First-principles data

- monoclinic C12H12CoN8 (space group P2_1/c): r²SCAN+rVV10 distance to the convex hull 241 meV per atom, cohesive energy 4.92 eV per atom, mass per unit volume 1.82 g/cm^3